Simulation summary

NbWPd in P4/nmm was studied in r²SCAN, where its absorption cross section per particle volume (C_abs/V) for a small sphere immersed in water, 400 to 700 nm equals 8.6 μm²/μm³ and its absorption cross section per particle volume (C_abs/V) for a small sphere immersed in water, 700 to 1350 nm equals 3.5 μm²/μm³.

Within r2SCAN with HSE06 band edges, crystalline NiRh on Al2O3 (remark: a learned potential made the glass; doubtful) is found to have a φ_Bp of 3.177 eV.

Within r2SCAN+rVV10, GaSe2 in P1, no. 1 is found to have an enthalpy of formation of -0.5 eV/atom.

AgIn2PS2 in I-4m2 (on the lattice of AgIn2AsS2) was studied in HSE, where its theoretical band gap E_g equals 1.1 eV.

GaSb3SnZn in Imm2, no. 44 was studied in r2SCAN+rVV10, where its centroid of the occupied Sn 5s PDOS (E_F = 0) equals -8.35 eV, its Sn 5p electron count per atom (filled states) equals 2.4, its Sb 5s electron count per atom (filled states) equals 1.6, its centroid of the occupied Sb 5s PDOS (E_F = 0) equals -9.69 eV, its Sb 5p electron count per atom (filled states) equals 3.6 and its centroid of the occupied Sb 5p PDOS (E_F = 0) equals -2.99 eV.

Ga2Ti5Zn in I4/mmm, no. 139 was studied in GGA-PBEsol (remark: without LO-TO splitting), where its highest-frequency Γ mode without LO–TO splitting equals 303 1/cm.

LuMgNO in P4/mmm, no. 123 (biaxially strained by +3% in the (110) plane) was studied in GGA-PBEsol, where its softest optical mode frequency at q = 0 (negative if unstable) equals 33.00 1/cm.

Within r²SCAN, CdNiZr in Cmcm, no. 63 is found to have a CIELAB lightness L* of 81, a CIELAB a* of 0.00, a b* value of 5 and a chroma C* of 5.